Calculated properties

crystal, space group, method, absorption cross section per unit volume of a small sphere in water from 400 to 700 nm [μm²/μm³], absorption cross section per unit volume of a small sphere in water from 700 to 1350 nm [μm²/μm³]
La2Pt3AlGe4, P-4m2, r2SCAN meta-GGA, 15, 7.2
δ2-MoN, -, r2SCAN meta-GGA, 15, 3.6
TiIrGe, P-62c, r2SCAN meta-GGA, 8.5, 2.7
tetragonal V5Si3, -, r2SCAN meta-GGA, 12, 4.1